First-principles data

## orthorhombic Zn3LaSi [Fmm2, No. 42]
WC results
unit cell volume: 362.1 Å³
number of atoms in the cell: 20

## orthorhombic WTiO5 [Pmn2_1, No. 31]
DFT (PBE) results
volume of the unit cell: 188.2 Å³
number of formula units Z: 2

## orthorhombic Cd3Hg2Se4Te [Imm2, No. 44]
DFT (PBEsol) results
unit-cell volume: 593.7 Å³
number of formula units Z: 2
volume per atom: 29.69 Å³

## trigonal Cd2CaP2 [P-3m1, No. 164]
PET-MAD-S 1.6 (machine-learned potential) results
unit cell volume (5 atoms): 112.2 Å³